Simulation summary

Within HSE06, a Co interstitial in non-crystalline O-La (40 at.% La, balance O) (site-averaged) (remark: this method missed its lab check; a learned potential made the glass) is found to have an E_t − E_V, vertical transition +4 → +3 of 1.64 eV, a vertical trap depth below the conduction band edge for q = +4 → +3 of 3.13 eV, an E_t − E_V, vertical transition +3 → +2 of 2.62 eV, a vertical trap depth below the conduction band edge for q = +3 → +2 of 2.15 eV, an E_t − E_V, vertical transition +2 → +3 of 0.24 eV and a vertical trap depth below the conduction band edge for q = +2 → +3 of 4.53 eV.